{"formula": "CsNaMnBr₄", "sg": "P2₁/m", "xc": "HSE06", "sizes of the largest moments within atomic spheres (Mn) [μB]": 4.39}
{"formula": "InAl₄Se₇", "sg": "Pmn2₁", "xc": "HSE06", "sizes of the largest moments within atomic spheres (In) [μB]": 0.23}
{"formula": "Nd4Os6O19", "sg": "I23", "xc": "HSE06", "remark": "4f moments left out", "sizes of the largest moments within atomic spheres (Os) [μB]": 0.72}
{"formula": "FeCr2V3(PO4)6", "sg": "P1", "xc": "HSE06", "sizes of the largest moments within atomic spheres (Fe) [μB]": 4.01, "sizes of the largest moments within atomic spheres (Cr) [μB]": 2.53, "sizes of the largest moments within atomic spheres (V) [μB]": 1.49}
{"formula": "CeNiPN", "sg": "P4/nmm", "xc": "HSE06", "sizes of the largest moments within atomic spheres (Ce) [μB]": 0.90}
{"formula": "Li₅Fe₅Si₇O₂₄", "sg": "P1", "xc": "HSE06", "sizes of the largest moments within atomic spheres (Fe) [μB]": 3.82, "sizes of the largest moments within atomic spheres (O) [μB]": 0.14}
{"formula": "LuNi₇O₁₂", "sg": "Im3̄", "xc": "HSE06", "sizes of the largest moments within atomic spheres (Ni) [μB]": 1.10}
{"formula": "ordered Ta₀.₅Nb₀.₅S₂", "sg": "Pm", "xc": "HSE06", "sizes of the largest moments within atomic spheres (Nb) [μB]": 0.54, "sizes of the largest moments within atomic spheres (Ta) [μB]": 0.12}
{"formula": "Ba₄ZrV₃O₁₂", "sg": "C2", "xc": "HSE06", "sizes of the largest moments within atomic spheres (V) [μB]": 0.75}
{"formula": "LaCo₂PaO₆", "sg": "R3̄", "xc": "HSE06", "sizes of the largest moments within atomic spheres (Co) [μB]": 2.58}
{"formula": "InV₂O₆", "sg": "P1̄", "xc": "HSE06", "sizes of the largest moments within atomic spheres (V) [μB]": 0.72}
{"formula": "Zn₂MnCl₆", "sg": "C2/c", "xc": "HSE06", "sizes of the largest moments within atomic spheres (Mn) [μB]": 4.45}